Q: What does r²SCAN give for CdBeSe2 in Pna21 (remark: signs depend on the cell's orientation)?
A: The electronic contribution to the Pockels coefficient r33 is 2.07 pm/V, the electronic contribution to the Pockels coefficient r23 is -1.01 pm/V, the electronic contribution to the Pockels coefficient r42 is -1.02 pm/V, the electronic contribution to the Pockels coefficient r51 is -0.60 pm/V and the electronic contribution to the Pockels coefficient r13 is -0.63 pm/V.

Q: What does r²SCAN give for K2 O12 P4 Pb1 in No. 82 (remark: signs depend on the cell's orientation)?
A: The electronic contribution to the Pockels coefficient r13 is 0.03 pm/V, the electronic contribution to the Pockels coefficient r63 is 0.13 pm/V, the electronic contribution to the Pockels coefficient r41 is 0.13 pm/V and the electronic contribution to the Pockels coefficient r51 is 0.03 pm/V.